Computed values

HoPd2Ge (Pnma) was studied in r2SCAN, where its n(Ho 5d) per atom summed over filled states equals 2.0, its centroid of the occupied Ho 5d PDOS (EF = 0) equals -2.89 eV, its n(Pd 4d) per atom summed over filled states equals 9.3, its centroid of the occupied Pd 4d PDOS (EF = 0) equals -3.58 eV, its n(Ge 4s) per atom summed over filled states equals 1.3 and its centroid of the occupied Ge 4s PDOS (EF = 0) equals -9.50 eV.
Ba2Al4Ge3Si (P-4m2) was studied in r2SCAN, where its principal EFG component Vzz at the Ba site equals 0.19 ×10²¹ V/m², its electric field gradient asymmetry η at the barium nucleus equals 0.62, its Ba quadrupolar coupling constant CQ (absolute value) equals 1.09 MHz, its highest Ba NQR frequency equals 0.577 MHz, its principal EFG component Vzz at the Si site equals -3.42 ×10²¹ V/m² and its electric field gradient asymmetry η at the silicon nucleus equals 0.00.
Within r2SCAN, BaRhP (Cmce) is found to have a nearest-neighbour bond length d(Rh–P) of 2.24 Å and a nearest-neighbour bond length d(Ba–Rh) of 3.39 Å.
Mg on In's site in CuAu-ordered InAlAs2 (P-4m2) was studied in r2SCAN+rVV10 with HSE06 band edges, where its (0/−) charge transition level above the VBM equals 0.04 eV and its (0/−) charge transition level below the CBM equals 1.49 eV.
Hg3ZnSe2Te2 (Amm2) was studied in PET-OMAD-S (machine-learned potential), where its lowest zone-centre optic mode frequency (negative when imaginary) equals 11.93 cm⁻¹.
Fr3Rb2AuSb2 (R-3m) was studied in r2SCAN+rVV10 shifted to the HSE06 gap, where its calculated absorption edge offset above Eg equals 0.51 eV, its energy at which direct absorption first reaches 10 per micrometre equals 2.02 eV, its direct absorption coefficient at 589 nm equals 11 per μm and its η_max of an ideal 0.5 μm thick solar cell (direct transitions only) equals 18.0 %.
trigonal IrGe4(0001) on top of monoclinic HgCdO2(100) was studied in r2SCAN+rVV10, where its shortest interatomic distance across the interface equals 1.75 Å.
Within r2SCAN, Ti6Fe5Pt (Cmmm) is found to have a PDOS(EF) of titanium 3d orbitals per eV per atom of Ti of 0.38, a PDOS(EF) of iron 3d orbitals per eV per atom of Fe of 0.73 and a PDOS(EF) of platinum 5d orbitals per eV per atom of Pt of 0.18.